rhombohedral Cd1 S1 (R3m, No. 160) by r2SCAN+rVV10 shifted to the HSE06 gap → calculated blueshift of the absorption onset from the bandgap 0.02 eV, E_onset (direct absorption, α = 10/μm) 3.46 eV, absorption coefficient at 589 nm from direct transitions 0.00 per μm, ideal solar conversion efficiency of a 0.5 micron thick PV cell without phonon-assisted absorption 18.0 %
monoclinic Ba2 In2 Mg1 P4 (C2/m, No. 12) by r2SCAN+rVV10 shifted to the HSE06 gap → calculated blueshift of the absorption onset from the bandgap 0.73 eV, E_onset (direct absorption, α = 10/μm) 2.53 eV, absorption coefficient at 589 nm from direct transitions 8.0 per μm, ideal solar conversion efficiency of a 0.5 micron thick PV cell without phonon-assisted absorption 14.7 %
alpha-BaZn2P2 by r2SCAN shifted to the HSE06 gap → calculated blueshift of the absorption onset from the bandgap 0.81 eV, E_onset (direct absorption, α = 10/μm) 2.35 eV, absorption coefficient at 589 nm from direct transitions 3.7 per μm, ideal solar conversion efficiency of a 0.5 micron thick PV cell without phonon-assisted absorption 13.9 %
Rb3SrPu2O9 (Cm) by r2SCAN shifted to the HSE06 gap → calculated blueshift of the absorption onset from the bandgap 0.03 eV, E_onset (direct absorption, α = 10/μm) 3.61 eV, absorption coefficient at 589 nm from direct transitions 0.00 per μm, ideal solar conversion efficiency of a 0.5 micron thick PV cell without phonon-assisted absorption 11.9 %
orthorhombic F3 Fe2 O1 (Pmn21, No. 31) by r2SCAN+U shifted to the HSE06 gap → calculated blueshift of the absorption onset from the bandgap 0.10 eV, E_onset (direct absorption, α = 10/μm) 3.30 eV, absorption coefficient at 589 nm from direct transitions 0.00 per μm, ideal solar conversion efficiency of a 0.5 micron thick PV cell without phonon-assisted absorption 16.1 %
Ac2ZnCoO6 (R-3) by r2SCAN+U shifted to the HSE06 gap → calculated blueshift of the absorption onset from the bandgap 0.76 eV, E_onset (direct absorption, α = 10/μm) 2.94 eV, absorption coefficient at 589 nm from direct transitions 0.00 per μm, ideal solar conversion efficiency of a 0.5 micron thick PV cell without phonon-assisted absorption 6.0 %
monoclinic Ca4 Mn7 O24 Sr4 Ti1 (Cm, No. 8) by r2SCAN+U shifted to the HSE06 gap → calculated blueshift of the absorption onset from the bandgap 0.34 eV, E_onset (direct absorption, α = 10/μm) 2.58 eV, absorption coefficient at 589 nm from direct transitions 0.00 per μm, ideal solar conversion efficiency of a 0.5 micron thick PV cell without phonon-assisted absorption 12.6 %
orthorhombic Ag2 Se3 Sn1 (Cmc21, No. 36) by r2SCAN+rVV10 shifted to the HSE06 gap → calculated blueshift of the absorption onset from the bandgap 0.02 eV, E_onset (direct absorption, α = 10/μm) 1.71 eV, absorption coefficient at 589 nm from direct transitions 16 per μm, ideal solar conversion efficiency of a 0.5 micron thick PV cell without phonon-assisted absorption 22.7 %
tetragonal Ba2 Cr1 O6 W1 (I4/mmm, No. 139) by r2SCAN+U shifted to the HSE06 gap → calculated blueshift of the absorption onset from the bandgap 0.58 eV, E_onset (direct absorption, α = 10/μm) 3.37 eV, absorption coefficient at 589 nm from direct transitions 0.00 per μm, ideal solar conversion efficiency of a 0.5 micron thick PV cell without phonon-assisted absorption 7.5 %
MgGaAlTe2Se2 (C2) by r2SCAN+rVV10 shifted to the HSE06 gap → calculated blueshift of the absorption onset from the bandgap 0.35 eV, E_onset (direct absorption, α = 10/μm) 3.13 eV, absorption coefficient at 589 nm from direct transitions 0.00 per μm, ideal solar conversion efficiency of a 0.5 micron thick PV cell without phonon-assisted absorption 7.9 %
monoclinic Rb2 Se6 Y2 Zr1 (C2/m, No. 12) by r2SCAN+rVV10 shifted to the HSE06 gap → calculated blueshift of the absorption onset from the bandgap 0.63 eV, E_onset (direct absorption, α = 10/μm) 2.97 eV, absorption coefficient at 589 nm from direct transitions 0.00 per μm, ideal solar conversion efficiency of a 0.5 micron thick PV cell without phonon-assisted absorption 5.0 %
AgZn3F8 (Cm) by r2SCAN shifted to the HSE06 gap → calculated blueshift of the absorption onset from the bandgap 0.20 eV, E_onset (direct absorption, α = 10/μm) 2.58 eV, absorption coefficient at 589 nm from direct transitions 0.00 per μm, ideal solar conversion efficiency of a 0.5 micron thick PV cell without phonon-assisted absorption 10.5 %
monoclinic K1 Se8 V5 (Cm, No. 8) by r2SCAN shifted to the HSE06 gap → calculated blueshift of the absorption onset from the bandgap 0.06 eV, E_onset (direct absorption, α = 10/μm) 1.16 eV, absorption coefficient at 589 nm from direct transitions 29 per μm, ideal solar conversion efficiency of a 0.5 micron thick PV cell without phonon-assisted absorption 27.3 %
orthorhombic H1 Li1 N1 Na1 (Pnma, No. 62) by r2SCAN shifted to the HSE06 gap → calculated blueshift of the absorption onset from the bandgap 0.04 eV, E_onset (direct absorption, α = 10/μm) 3.19 eV, absorption coefficient at 589 nm from direct transitions 0.00 per μm, ideal solar conversion efficiency of a 0.5 micron thick PV cell without phonon-assisted absorption 16.5 %
monoclinic Ag1 Hg1 Se1 (C2/m, No. 12) by r2SCAN+rVV10 shifted to the HSE06 gap → calculated blueshift of the absorption onset from the bandgap 0.53 eV, E_onset (direct absorption, α = 10/μm) 2.13 eV, ideal solar conversion efficiency of a 0.5 micron thick PV cell without phonon-assisted absorption 17.2 %
monoclinic As1 Ba6 Bi3 (P21/c, No. 14) by r2SCAN shifted to the HSE06 gap + spin-orbit coupling → calculated blueshift of the absorption onset from the bandgap 0.26 eV, E_onset (direct absorption, α = 10/μm) 1.50 eV, absorption coefficient at 589 nm from direct transitions 31 per μm, ideal solar conversion efficiency of a 0.5 micron thick PV cell without phonon-assisted absorption 20.5 %